First-principles data

We ran DFT-PBEsol on LaCu2GaGe (I4mm) and found that its conventional cell volume is 177.3 Å³ and its number of formula units Z is 2.

When B2 AuZn (Pm-3m) is calculated with DFT (LDA), the conventional cell volume is 29.82 Å³ and the number of atoms in the cell is 2.

When GaAlSb2 (R3m) is calculated with DFT-PBE, the conventional cell volume (hexagonal axes) is 361.8 Å³ and the number of formula units Z is 3.

We ran DFT-PBEsol on RuCo2NiSi8 (Cmmm) and found that its conventional cell volume (24 atoms) is 315.6 Å³.

We ran PET-OMAD-S (machine-learned potential) on LiZrRhGe (F-43m) and found that its conventional cell volume is 237.4 Å³, its number of atoms in the cell is 16 and its volume per atom is 14.84 Å³.

We ran LDA+U on NiC2N2Se2 (C2/m) and found that its conventional cell volume (Z = 2) is 227.6 Å³.

When CaIr2Si2 (I4/mmm) is calculated with DFT-r2SCAN, the conventional cell volume (Z = 2) is 166.7 Å³.

We ran MACE-MPA-0 (machine-learned potential) on Sc4AlSiNO8 (P2_1/c) and found that its conventional cell volume is 704.7 Å³, its number of atoms in the cell is 60 and its volume per atom is 11.74 Å³.